r2SCAN meta-GGA predicts that ScMg2In4 (Cmmm) has an elastic modulus c44 of 26.7 GPa, an elastic modulus c55 of 31.3 GPa and an elastic modulus c66 of 34.5 GPa. r2SCAN+U gives Sr3InCrO6 (R-3c) (300 K) a median MFP of heat-carrying phonons of 32 nm, a median group velocity of heat-carrying phonons of 3.1 km s⁻¹ and a median τ_ph (heat carriers) of 8.8 ps. GGA-PBEsol predicts that La4Al3InO12 (P-1) has a cell volume per atom of 11.6 Å³/atom. r2SCAN meta-GGA gives the (10-10) facet of Y3CoNi2Al3 (P-62m) (NSP calculation) a surface formation energy of 1.49 J/m2. r2SCAN meta-GGA predicts that Ni4GaAl3 (R3) has a number of electrons in occupied 3p states per Al atom of 2.3 and an E_F-referenced center of mass of the occupied Al 3p partial DOS of -4.10 eV. r2SCAN meta-GGA predicts that Lu2S2Te (Immm) has a static ε_r of 13.9. r2SCAN+rVV10 gives a tetragonal ZrS (001)/rock-salt CdO (100) stack (remark: this method failed a lab check: work of separation) a work of separation of 1.91 J/m2. r2SCAN+rVV10 with HSE06 band edges gives Se vacancy in Zn3Te2Se (Cc) a 0–0 transition energy for hole capture starting from charge state +1 of 1.29 eV, an E_rel (h⁺ capture at q = +1) of 1.15 eV, an avg. phonon energy (h⁺ capture at q = +1) of 10 meV, a lower bound on the Huang–Rhys factor S for hole capture in charge state +1 of 111.6 and a classical activation energy for non-radiative capture of a hole by the defect with charge +1 of 0.00 eV. r2SCAN+DMFT at 600 K with a fixed double counting gives Nd3Tb3CrSbTe (P-6) (double counting: fixed, bands: r2scan, kelvin: 600) (remark: 4f levels left out) a proportion of states on the magnetic ions at the poorer edge of the DMFT band gap, defined as 0 if the gap is absent or set by a broad band of 0.00 %. TM gives HfZrTi2O8 (P422) (remark: doubtful: it includes the strain energy of another functional's geometry) an E_form of -3.34 eV atom⁻¹. PBE0 predicts that Sc on Hf's site next to Sc on Hf's site in monoclinic HfO2 (P21/c) (remark: the host may rearrange around Sc_Hf–Sc_Hf(+2); the host may rearrange around Sc_Hf–Sc_Hf(+1)) has a (+2/+1) charge transition level above the VBM of 0.60 eV. HSE06 hybrid DFT gives Ni3PtO2(BO3)2 (C2/m) a largest sphere-integrated Ni moment magnitude of 1.73 Bohr magnetons.